{"formula": "intermetallic LaMgGa", "sg": "P-62m", "xc": "r2SCAN+SOC", "remark": "The undoped crystal's own electrons and holes change the coefficient by 10 μV/K or more up to 10²⁰ per cm³ at 300 K, up to 10²¹ at 600 K and up to 10²¹ at 900 K, and the second set's often at heavier doping and lower temperature too. Those values, of which some even have their sign reversed, hang on the overlap, and on giving electrons and holes the same relaxation time. r2SCAN can close a real gap. HSE06 gives these bands no gap", "undoped Seebeck coefficient (300 K) [μV/K]": -25, "undoped Seebeck coefficient (600 K) [μV/K]": -19, "undoped Seebeck coefficient (900 K) [μV/K]": -9}
{"formula": "BTON", "sg": "P4/mmm", "xc": "HSE06+SOC", "undoped Seebeck coefficient (900 K) [μV/K]": -173}
{"formula": "La2Cu2O2TeSe", "sg": "P4mm", "xc": "r2SCAN+SOC", "undoped Seebeck coefficient (a, 900 K) [μV/K]": -127, "undoped Seebeck coefficient (c, 900 K) [μV/K]": -310}
{"formula": "barium tin telluride (BaSn3Te4)", "sg": "Cmmm", "xc": "r2SCAN+SOC", "remark": "The undoped crystal's own electrons and holes change the coefficient by 10 μV/K or more up to 10¹⁸ per cm³ at 600 K and up to 10¹⁹ at 900 K, and the second set's often at heavier doping and lower temperature too. Those values, of which some even have their sign reversed, hang on the gap, and on giving electrons and holes the same relaxation time. r2SCAN usually makes a gap too narrow. HSE06 gives these bands a gap of 0.41 eV", "undoped Seebeck coefficient (a, 300 K) [μV/K]": -113, "undoped Seebeck coefficient (a, 600 K) [μV/K]": -27, "undoped Seebeck coefficient (a, 900 K) [μV/K]": -71, "undoped Seebeck coefficient (b, 300 K) [μV/K]": 31, "undoped Seebeck coefficient (b, 600 K) [μV/K]": -39, "undoped Seebeck coefficient (b, 900 K) [μV/K]": -123}
{"formula": "aluminium antimonide", "sg": "P4_2/mnm", "xc": "HSE06+SOC", "undoped Seebeck coefficient (600 K) [μV/K]": -363, "undoped Seebeck coefficient (900 K) [μV/K]": -270}
{"formula": "Cu2MgSnSe4", "sg": "I-4", "xc": "r2SCAN+SOC", "remark": "The undoped crystal's own electrons and holes change the coefficient by 10 μV/K or more up to 10¹⁸ per cm³ at 300 K, up to 10¹⁹ at 600 K and up to 10²⁰ at 900 K, and the second set's often at heavier doping and lower temperature too. Those values, of which some even have their sign reversed, hang on the gap, and on giving electrons and holes the same relaxation time. r2SCAN usually makes a gap too narrow. HSE06 gives these bands a gap of 0.93 eV", "undoped Seebeck coefficient (a, 300 K) [μV/K]": -329, "undoped Seebeck coefficient (a, 600 K) [μV/K]": -167, "undoped Seebeck coefficient (a, 900 K) [μV/K]": -141, "undoped Seebeck coefficient (c, 300 K) [μV/K]": -312, "undoped Seebeck coefficient (c, 600 K) [μV/K]": -147, "undoped Seebeck coefficient (c, 900 K) [μV/K]": -91}
{"formula": "thallium bismuth disulfide", "sg": "R-3m", "xc": "HSE06+SOC", "undoped Seebeck coefficient (a, 300 K) [μV/K]": -60, "undoped Seebeck coefficient (a, 600 K) [μV/K]": -49, "undoped Seebeck coefficient (a, 900 K) [μV/K]": -47, "undoped Seebeck coefficient (c, 300 K) [μV/K]": -5, "undoped Seebeck coefficient (c, 600 K) [μV/K]": -13, "undoped Seebeck coefficient (c, 900 K) [μV/K]": -14}
{"formula": "barium gallium tin phosphide (Ba2GaSnP)", "sg": "P2_1/m", "xc": "HSE06+SOC", "undoped Seebeck coefficient (third, 600 K) [μV/K]": -89, "undoped Seebeck coefficient (third, 900 K) [μV/K]": -119}
{"formula": "BaZnPF", "sg": "P4/nmm", "xc": "r2SCAN+SOC", "remark": "The undoped crystal's own electrons and holes change the coefficient by 10 μV/K or more up to 10¹⁸ per cm³ at 600 K and up to 10¹⁹ at 900 K, and the second set's often at heavier doping and lower temperature too. Those values hang on the gap, and on giving electrons and holes the same relaxation time. r2SCAN usually makes a gap too narrow. HSE06 gives these bands a gap of 1.19 eV", "undoped Seebeck coefficient (a, 600 K) [μV/K]": -256, "undoped Seebeck coefficient (a, 900 K) [μV/K]": -163, "undoped Seebeck coefficient (c, 600 K) [μV/K]": -626, "undoped Seebeck coefficient (c, 900 K) [μV/K]": -411}
{"formula": "zirconium palladium germanide (ZrPdGe)", "sg": "Pnma", "xc": "r2SCAN+SOC", "remark": "The undoped crystal's own electrons and holes change the coefficient by 10 μV/K or more up to 10²⁰ per cm³ at 300 K, up to 10²¹ at 600 K and up to 10²¹ at 900 K, and the second set's often at heavier doping and lower temperature too. Those values, of which some even have their sign reversed, hang on the overlap, and on giving electrons and holes the same relaxation time. HSE06 gives these bands no gap", "undoped Seebeck coefficient (c, 300 K) [μV/K]": -54, "undoped Seebeck coefficient (c, 600 K) [μV/K]": -46, "undoped Seebeck coefficient (c, 900 K) [μV/K]": -56}
{"formula": "calcium bismuth oxide (CaBi2O6)", "sg": "P4_2/mnm", "xc": "r2SCAN+SOC", "remark": "The undoped crystal's own electrons and holes change the coefficient by 10 μV/K or more up to 10¹⁹ per cm³ at 300 K, up to 10²⁰ at 600 K and up to 10²¹ at 900 K, and the second set's often at heavier doping and lower temperature too. Those values, of which some even have their sign reversed, hang on the gap, and on giving electrons and holes the same relaxation time. r2SCAN usually makes a gap too narrow. HSE06 gives these bands a gap of 0.99 eV", "undoped Seebeck coefficient (300 K) [μV/K]": -196, "undoped Seebeck coefficient (600 K) [μV/K]": -135, "undoped Seebeck coefficient (900 K) [μV/K]": -121}
{"formula": "Cu2CdSiTeS3", "sg": "Cm", "xc": "r2SCAN+SOC", "remark": "The undoped crystal's own electrons and holes change the coefficient by 10 μV/K or more up to 10¹⁸ per cm³ at 900 K, and the second set's often at heavier doping and lower temperature too. Those values hang on the gap, and on giving electrons and holes the same relaxation time. r2SCAN usually makes a gap too narrow. HSE06 gives these bands a gap of 1.70 eV", "undoped Seebeck coefficient (600 K) [μV/K]": -521, "undoped Seebeck coefficient (900 K) [μV/K]": -363}